| Crystal | Symmetry | Theory | Result |
|---|---|---|---|
| NiBi₃ | Pnma | r2SCAN | volume of the unit cell 441.4 Å³; number of atoms in the cell 16 |
| Hg2P3Cl | C2/c | PET-OMAD-S (machine-learned potential) | volume of the unit cell (24 atoms) 516.9 Å³ |
| LiAgGa₂ | P2/m | r2SCAN | volume of the unit cell (12 atoms) 192.0 Å³; volume per atom 16.00 Å³ |
| LiNbSe₃ | C2/c | PBEsol | volume of the unit cell (Z = 4) 420.4 Å³; volume per atom 21.02 Å³ |
| 2H-MoTe₂ | P6₃/mmc | rev-vdW-DF2 | volume of the unit cell 153.1 Å³; number of atoms in the cell 6 |
| Nb₈Ni₂SnSi | P422 | r2SCAN | volume of the unit cell (12 atoms) 202.1 Å³ |
| Ta₃NbAu₂ | Fmm2 | PBEsol | volume of the unit cell 431.4 Å³; number of atoms in the cell 24 |
| Be₂Mg₃SSe₄ | I-4m2 | r2SCAN | volume of the unit cell 432.2 Å³; number of formula units Z 2; volume per atom 21.61 Å³ |
| In₂AlGaTe₄ | P1 | PET-OMat-S (machine-learned potential) | volume of the unit cell (8 atoms) 266.2 Å³; volume per atom 33.27 Å³ |
| Y₃Sc₂Al₂N₇ | R-3m | r2SCAN+D3(BJ)-ATM | volume of the unit cell (hexagonal axes) 494.7 Å³; number of atoms in the cell 42; volume per atom 11.78 Å³ |
| Fe₄Ti₃Si | Im-3m | PET-OMat-S (machine-learned potential) | volume of the unit cell (16 atoms) 195.5 Å³ |
| La2NiGa | P4/mmm | HSE06 | volume of the unit cell (4 atoms) 98.41 Å³; volume per atom 24.60 Å³ |